Simulation summary

crystal, space group, method, result
PuSb, Fm-3m, r²SCAN+rVV10, absolute value of the spin moment μS at the Pu site (SOC included) 4.81 Bohr magnetons
Rb₂MgPu₂Se₆, C2/m, r²SCAN+rVV10, absolute value of the spin moment μS at the Pu site (SOC included) 3.97 Bohr magnetons; net μ_spin (SOC) 7.75 μB per formula unit
LiCaUS4, Imma, r²SCAN+rVV10, absolute value of the spin moment μS at the U site (SOC included) 1.08 Bohr magnetons
Cs₃WBr₈, Cmc2₁, r²SCAN+U+rVV10, absolute value of the spin moment μS at the W site (SOC included) 1.31 Bohr magnetons; net μ_spin (SOC) 0.97 μB per formula unit